Formula & Space group & Functional & Remark & Result \\
\hline
double perovskite Sr₂AlSbO₆ & - & DFT-PBE & - & conventional cell volume (40 atoms) 483.8 Å³; volume per atom 12.10 Å³ \\
alpha-Sr₂VO₄ & I4/mmm & DFT-PBEsol & - & volume of the conventional unit cell 179.5 Å³; number of formula units Z 2 \\
MoP & P6₃/mmc & DFT (LDA) & - & cell volume (4 atoms) 55.70 Å³ \\
Mn₃Fe & Pmmm & DFT-r2SCAN & - & unit cell volume (4 atoms) 52.92 Å³ \\
ZrCoGe₂Si₂ & C2 & MACE-MPA-0 (machine-learned potential) & - & volume of the unit cell 187.4 Å³; number of formula units Z 2; volume per atom 15.62 Å³ \\
Hg4Te3S & I-42m & DFT-r2SCAN & - & unit cell volume (16 atoms) 526.9 Å³; volume per atom 32.93 Å³ \\
TiMoRuIr₅ & Pmm2 & DFT-r2SCAN & - & unit cell volume (Z = 1) 114.9 Å³; volume per atom 14.36 Å³ \\
Ba₂MgZnN & P4/mmm & DFT-HSE06 & - & cell volume 138.4 Å³; number of atoms in the cell 5 \\
cubic spinel CuCr₂O₄ & - & PET-OMat-S (machine-learned potential) & - & conventional cell volume 603.8 Å³; number of atoms in the cell 56 \\
Fe₂PdPtTe₈ & C2/m & DFT-r2SCAN & doubtful: the run may have ended in a false, metastable or unconverged electronic or spin state & cell volume V 602.4 Å³; number of atoms in the cell 24; volume per atom 25.10 Å³ \\
Zr₃Te₂S & R32 & PET-MAD-S 1.6 (machine-learned potential) & - & unit-cell volume (hexagonal axes) 400.1 Å³; number of formula units Z 3 \\
ScN & P4₂/mnm & optPBE-vdW & - & conventional cell volume 120.6 Å³; number of formula units Z 4; volume per atom 15.08 Å³ \\
TaAg₂Al₅ & I4/mmm & EAM (force field) & - & unit cell volume 271.0 Å³; number of atoms in the cell 16; volume per atom 16.93 Å³ \\
Rb₂NbSeBrCl₄ & I4mm & PET-MAD-S 1.6 (machine-learned potential) & - & unit cell volume 539.0 Å³; number of formula units Z 2; volume per atom 29.94 Å³ \\
Zn₅NiO₆ & C2/m & r²SCAN+rVV10 & - & cell volume V (24 atoms) 228.4 Å³ \\
TiRh4In2Ga & P4/mmm & DFT-r2SCAN & - & unit cell volume 122.7 Å³; number of atoms in the cell 8; volume per atom 15.34 Å³ \\
Y₂ScTiO₆ & I4/m & DFT-PBE & - & unit-cell volume 240.7 Å³; number of formula units Z 2 \\
Sn4SSeTe2 & C2/m & DFT-r2SCAN & - & cell volume V 462.7 Å³; number of formula units Z 2 \\
Hf₄AlP & P4/mcc & DFT-PBEsol & - & volume of the unit cell 220.9 Å³; number of atoms in the cell 12 \\
Cs₅AuO₂Se & P4/mmm & DFT-r2SCAN & - & cell volume 339.8 Å³; number of formula units Z 1 \\
Te & Pmc2₁ & r²SCAN+rVV10 & - & unit cell volume 130.7 Å³; number of atoms in the cell 4 \\
MgReSbBi & I4/mmm & PW91 & - & unit cell volume 376.4 Å³; number of formula units Z 4 \\
SrPdSb & P6₃/mmc & DFT-PBEsol & - & unit-cell volume (Z = 2) 158.8 Å³ \\
WRuAl₂ & Ama2 & DFT-r2SCAN & - & unit cell volume (Z = 4) 232.7 Å³ \\
orthorhombic CaSnO₃ & - & r²SCANh & - & unit cell volume 245.2 Å³; number of atoms in the cell 20; volume per atom 12.26 Å³ \\
ordered Sr₀.₇₅Ca₀.₂₅F₂ & Pm3̄m & DFT-r2SCAN & - & volume of the conventional unit cell (12 atoms) 185.7 Å³; volume per atom 15.48 Å³ \\
In₃₁ZrN₃₂ & Pm3̄m & DFT-r2SCAN & - & unit cell volume 811.5 Å³; number of formula units Z 1 \\
Nb4GaC2 & Cmcm & DFT-r2SCAN & - & volume of the conventional unit cell (Z = 4) 390.6 Å³ \\
Ag₃Cd & P6₃/mmc & PET-OMat-S (machine-learned potential) & - & volume of the unit cell 148.5 Å³; number of atoms in the cell 8; volume per atom 18.57 Å³ \\
NbPtSe₂Te₂ & P2/m & DFT (LDA) & doubtful: it relaxed to a cell whose proportions differ from the given one's by over 8% & unit cell volume 140.2 Å³; number of formula units Z 1 \\
C₁₀H₈As₃O₆Nb & C2 & r²SCAN+D3(BJ) & - & volume of the conventional unit cell 758.2 Å³; number of atoms in the cell 56; volume per atom 13.54 Å³ \\
CrNi3 & Pmmm & TM & doubtful & unit cell volume (4 atoms) 42.14 Å³; volume per atom 10.53 Å³ \\